Computed values

Q: What does rev-vdW-DF2 give for Ge$_2$SSe (Amm2)?
A: The conventional cell volume is 172.9 Å³, the number of formula units Z is 2 and the volume per atom is 21.61 Å³.

Task: estimate the GGA-PBEsol result for CsRbGeBrI$_5$ (Imm2).
Answer: unit cell volume (18 atoms) 696.8 Å³

Task: estimate the r²SCAN result for RbKPbF6 (P-31c).
Answer: unit cell volume (18 atoms) 379.3 Å³

Task: estimate the r²SCAN result for BeCoRhO$_4$ (P4$_1$22).
Answer: conventional cell volume (Z = 4) 246.7 Å³

Task: estimate the PBE+D3(BJ) result for BiSbTe$_3$ (R3m).
Answer: unit cell volume (hexagonal axes) 488.0 Å³, number of atoms in the cell 15 and volume per atom 32.53 Å³

Q: What does GGA-PBEsol give for indium (In) (Fm-3m)?
A: The unit-cell volume is 102.4 Å³ and the number of atoms in the cell is 4.

Q: What does r2SCAN+U give for Ba3CoSb2O9 (P63/mmc)?
A: The unit cell volume is 432.9 Å³, the number of atoms in the cell is 30 and the volume per atom is 14.43 Å³.

Task: estimate the r2SCAN+rVV10 result for arsenic trisulfide (As$_2$S$_3$) (Pmn2$_1$).
Answer: cell volume (10 atoms) 262.6 Å³ and volume per atom 26.26 Å³

Task: estimate the DFT-LDA result for Pb$_2$CdS$_3$ (P-3m1).
Answer: unit-cell volume (Z = 1) 137.1 Å³ and volume per atom 22.85 Å³

Q: What does HSE give for NbV$_2$SiC$_4$ (P3m1)?
A: The conventional cell volume is 92.64 Å³ and the number of formula units Z is 1.

Q: What does r²SCAN give for Zr$_3$Mn$_2$Ge$_3$ (Cmcm)?
A: The conventional cell volume is 564.2 Å³ and the number of formula units Z is 4.

Q: What does PBE+U give for Na$_2$MnCoO$_3$ (P2$_1$2$_1$2$_1$)?
A: The cell volume (28 atoms) is 383.3 Å³.

Q: What does r²SCAN give for polydymite (trinickel tetrasulfide)?
A: The unit-cell volume is 836.1 Å³ and the number of formula units Z is 8.

Q: What does GGA-PBEsol give for ordered Cs$_{0.5}$Rb$_{0.5}$AlS$_2$ (C2)?
A: The unit-cell volume is 464.0 Å³ and the number of atoms in the cell is 16.

Task: estimate the r2SCAN+rVV10 result for LaCuZnP2 (P3m1).
Answer: unit cell volume (5 atoms) 95.60 Å³ and volume per atom 19.12 Å³

Q: What does PBE+D3(BJ) give for MoReSe4 (Cm)?
A: The cell volume is 234.9 Å³ and the number of atoms in the cell is 12.

Q: What does Stillinger-Weber (force field) give for CdHg$_2$SSe$_2$ (Cmc2$_1$)?
A: The unit cell volume is 647.3 Å³ and the number of atoms in the cell is 24.

Q: What does r2SCAN+D4 give for Ag$_2$CuSbSe$_4$ (I-42m)?
A: The volume of the conventional unit cell is 406.5 Å³ and the number of atoms in the cell is 16.

Task: estimate the PET-OMAD-S (machine-learned potential) result for Zr3Cd3Cu2 (P-62m) (remark: doubtful: it relaxed to a cell whose proportions differ from the given one's by over 8%).
Answer: conventional cell volume (8 atoms) 148.9 Å³

Task: estimate the HSE result for HfThBr₈ (#119).
Answer: unit-cell volume (20 atoms) 607.7 Å³ and volume per atom 30.38 Å³

Task: estimate the GGA-PBE result for rutile tin dioxide.
Answer: volume of the unit cell 75.46 Å³, number of atoms in the cell 6 and volume per atom 12.58 Å³

Task: estimate the r2SCAN+rVV10 result for AlH$_5$C$_6$OCl$_2$ (P-1).
Answer: volume of the conventional unit cell 377.1 Å³ and number of atoms in the cell 30

Task: estimate the GGA-PBEsol result for Cs2YAsSe (P-6m2).
Answer: volume of the unit cell (5 atoms) 213.0 Å³ and volume per atom 42.61 Å³

Q: What does HSE give for SrGeF (R-3m)?
A: The cell volume V (hexagonal axes, Z = 6) is 378.6 Å³.

Q: What does GGA-PBEsol give for BeCd$_4$Se$_3$Te$_2$ (Imm2)?
A: The volume of the conventional unit cell is 560.5 Å³, the number of atoms in the cell is 20 and the volume per atom is 28.03 Å³.

Q: What does SCAN give for ordered Sn$_{0.75}$Si$_{0.25}$ (P3m1)?
A: The volume of the unit cell is 372.4 Å³, the number of atoms in the cell is 12 and the volume per atom is 31.03 Å³.

Task: estimate the GGA-PBEsol result for Ta$_3$Au (Cmmm).
Answer: cell volume V 138.7 Å³ and number of formula units Z 2

Task: estimate the r²SCAN result for HfTiSi (P-62m).
Answer: unit-cell volume (Z = 3) 154.0 Å³

Q: What does r2SCAN+D4 give for La$_2$MoO$_6$ (I-42m)?
A: The volume of the unit cell (18 atoms) is 295.9 Å³.

Q: What does r2SCAN+rVV10 give for Co$_3$RhFe$_2$Ga$_2$ (Fmmm)?
A: The cell volume (Z = 4) is 384.1 Å³.

Task: estimate the GGA-PBEsol result for ilmenite-type magnesium metagermanate (R-3).
Answer: conventional cell volume (hexagonal axes) 293.3 Å³ and number of formula units Z 6

Q: What does PET-OMat-S (machine-learned potential) give for zinc tin nitride (ZnSnN$_2$) (R-3m)?
A: The cell volume (hexagonal axes, 12 atoms) is 139.4 Å³.